First-principles data

compound, symmetry, system, theory, remark, result
monoclinic zirconium oxide, -, calcium-aluminum pair (Ca_{Zr}–Al_{Zr}), DFT-HSE06, -, metastable (-2/-3) level relative to the valence band maximum 1.70 eV; metastable (-2/-3) level's depth below the conduction band minimum 3.50 eV
hafnium zirconate (HfZrO4), "Pc, No. 7", "lanthanum-aluminum pair (La_{Hf}–Al_{Hf}), ordered arrangement of the alloy atoms", DFT-HSE06, the host may rearrange around Al_Hf–La_Hf(0), metastable (0/-1) level relative to the valence band maximum 1.87 eV; metastable (0/-1) level's depth below the conduction band minimum 3.71 eV